r2SCAN+D3(BJ) run on C5H10N2Te2 [C2/c] finished: volume of the conventional unit cell (Z = 4) = 821.7 Å³
DFT (LDA) run on Au5Cu3 [P4/mmm] finished: conventional cell volume (Z = 1) = 115.6 Å³
DFT-r2SCAN run on FeSc2S4 [Fd-3m] finished: conventional cell volume = 1158 Å³, number of atoms in the cell = 56, volume per atom = 20.67 Å³
r2SCAN+SOC run on Mg5PdAl [P4/mmm] finished: cell volume = 142.5 Å³, number of formula units Z = 1
PET-MAD-S 1.6 (machine-learned potential) run on Sc2Pd3Au4 [C2/m] finished: unit cell volume = 305.2 Å³, number of formula units Z = 2
vdW-DF-cx run on Pb2MnO4 [P-421c] finished: cell volume V = 833.3 Å³, number of atoms in the cell = 56
PET-OMat-S (machine-learned potential) run on ThCoGa4 [Cmcm] finished: unit cell volume = 434.0 Å³, number of atoms in the cell = 24
DFT-r2SCAN run on BaPbTi2O6 [P4mm] finished: volume of the conventional unit cell (10 atoms) = 127.3 Å³, volume per atom = 12.73 Å³
DFT-r2SCAN run on CrFePd2Pt4 [P4/mmm] finished: conventional cell volume = 117.6 Å³, number of atoms in the cell = 8
DFT-r2SCAN run on ordered MgAl0.5Ga0.5AsO [Pc] finished: unit cell volume (16 atoms) = 267.9 Å³
DFT-PBE run on LaSn [Pm-3m] finished: volume of the conventional unit cell (2 atoms) = 62.54 Å³
DFT-r2SCAN run on K3Cu3W2S7 [P21] finished: cell volume V = 773.7 Å³, number of formula units Z = 2, volume per atom = 25.79 Å³
PET-MAD-S 1.6 (machine-learned potential) run on chalcopyrite AgGaSe2 finished: cell volume = 398.0 Å³, number of formula units Z = 4
DFT-PBEsol run on NbMoAl6 [P4/mmm] finished: unit-cell volume = 121.9 Å³, number of atoms in the cell = 8
DFT-r2SCAN run on CsAu [Pm-3m] finished: conventional cell volume = 78.38 Å³, number of atoms in the cell = 2
optB88-vdW run on Au2Cd3 [R-3m] finished: cell volume (hexagonal axes, 15 atoms) = 302.5 Å³
DFT (LDA) run on rock salt ZrC finished: unit cell volume = 100.5 Å³, number of atoms in the cell = 8
DFT-PBE run on Heusler Ni2TiGa finished: unit cell volume = 204.8 Å³, number of formula units Z = 4
DFT-r2SCAN run on RbHgBiCl6 [P312] finished: unit-cell volume = 307.2 Å³, number of formula units Z = 1
r2SCAN+rVV10 run on In2SiS4 [P2] finished: volume of the unit cell = 180.2 Å³, number of atoms in the cell = 7, volume per atom = 25.74 Å³
DFT-r2SCAN run on Ba7Cd2Zn4Hf4O21 [Cm] finished: cell volume = 1177 Å³, number of atoms in the cell = 76
DFT-r2SCAN run on CuSi3 [Pmma] finished: conventional cell volume = 1403 Å³, number of formula units Z = 20
rigid-ion Morse (force field) run on SnGe2O6 [C222] finished: unit cell volume = 345.7 Å³, number of atoms in the cell = 18
r2SCAN+rVV10 run on Au2AgNiIn2 [P-4m2] finished: unit-cell volume (6 atoms) = 120.6 Å³, volume per atom = 20.10 Å³
SevenNet-l3i5 (machine-learned potential) run on Sc4O3Se3 [R32] finished: unit-cell volume (hexagonal axes) = 525.6 Å³, number of formula units Z = 3
r2SCAN+rVV10 run on C9H20N4 [Cmc21] finished: cell volume (132 atoms) = 1020 Å³
SevenNet-l3i5 (machine-learned potential) run on Mn3Fe3PtCo [P4mm] finished: cell volume V = 96.21 Å³, number of atoms in the cell = 8
DFT-r2SCAN run on BaMg2Si2O7 [C2/c] finished: unit-cell volume (Z = 8) = 1264 Å³
rVV10 run on FeRh4ZnSn2 [P4/mmm] (remark: not the ground state) finished: cell volume V = 125.5 Å³, number of formula units Z = 1, volume per atom = 15.68 Å³
DFT-HSE06 run on Ti2TaV3C4 [P-3m1] finished: cell volume V = 114.9 Å³, number of atoms in the cell = 10
PET-OMat-S (machine-learned potential) run on BaCd5 [P6/mmm] finished: unit-cell volume = 163.8 Å³, number of atoms in the cell = 6, volume per atom = 27.31 Å³
DFT (LDA) run on Rb2Na2MgZn3As4 [Fmm2] finished: volume of the unit cell = 1128 Å³, number of formula units Z = 4, volume per atom = 23.49 Å³